Computed values

P4/mmm FePt(001) on C2/m Ni3Sn4(001)
functional: r²SCAN+rVV10
work of separation: 3.73 J/m²
closest atomic contact across the interface: 2.53 Å
work function difference (film minus the substrate): -0.15 eV

TiSe(10-10) on a Hf3AlN(021) substrate
functional: r²SCAN+rVV10
work of separation: 2.47 J/m²
closest atomic contact across the interface: 2.59 Å
work function difference (film minus the substrate): -0.335 eV

R-3m KDyS2(10-14) on Imma BaPbO3(121)
functional: r²SCAN+rVV10
work of separation: 1.09 J/m²
closest atomic contact across the interface: 1.63 Å

LiBr(100) on a Sr2Sn(001) substrate
functional: r²SCAN+rVV10
work of separation: 0.441 J/m²
closest atomic contact across the interface: 2.67 Å
interfacial dipole: -0.391 eV

Cmcm Ta3N5(001) on I4/mmm K2HgO2(110)
functional: r²SCAN+rVV10
work of separation: 1.59 J/m²
closest atomic contact across the interface: 2.16 Å
interfacial dipole: 2.50 eV

BaGeO3(001) on an Ar(100) substrate
functional: r²SCAN+rVV10
work of separation: 0.12 J/m²
closest atomic contact across the interface: 3.38 Å
interfacial dipole: 0.13 eV

F-43m InSb(110) on Pm-3m LaAlO3(110)
functional: r²SCAN+rVV10
work of separation: 0.626 J/m²
closest atomic contact across the interface: 2.06 Å
interfacial dipole: 0.392 eV

Sr(10-11) on a Mg3P2(110) substrate
functional: r²SCAN+rVV10
remark: this method failed a lab check: work of separation
work of separation: 1.15 J/m²